When Sb-121 Moessbauer spectrometry of CoMgSb (R-3m, no. 166) is calculated with r2SCAN, the ⟨δ⟩ relative to InSb is 2.17 mm/s. We ran r2SCAN on the 121Sb Mössbauer spectrum of La2PdPt4Sb3 (P-4m2) and found that its ⟨δ⟩ relative to InSb is 2.04 mm/s. When Sb-121 Moessbauer spectrometry of AuCu3Sr2Sb4 (P-4m2, no. 115) is calculated with r2SCAN, the ⟨δ⟩ relative to InSb is 0.12 mm/s. We ran r2SCAN+rVV10 on the 121Sb Mössbauer spectrum of Sb2SeS2 (Pnma) and found that its ⟨δ⟩ relative to InSb is -5.92 mm/s. When Sb-121 Moessbauer spectrometry of HgCs2Sb4S8 (P-1, no. 2) is calculated with r2SCAN+rVV10, the ⟨δ⟩ relative to InSb is -3.83 mm/s. We ran r2SCAN+rVV10 on Sb-121 Moessbauer spectrometry of Ba5Sb2AsO (Cmc2_1, no. 36) and found that its ⟨δ⟩ relative to InSb is 0.87 mm/s. We ran r2SCAN+rVV10 on Sb-121 Moessbauer spectrometry of Sb8S3 (R-3m, no. 166) and found that its ⟨δ⟩ relative to InSb is -3.97 mm/s. We ran r2SCAN on Sb-121 Moessbauer spectrometry of K3Sb7O9S3 (P6_3, no. 173) and found that its ⟨δ⟩ relative to InSb is -3.07 mm/s. When the 121Sb Mössbauer spectrum of CaCu2Sb2 (P4/nmm) is calculated with r2SCAN, the ⟨δ⟩ relative to InSb is 0.31 mm/s.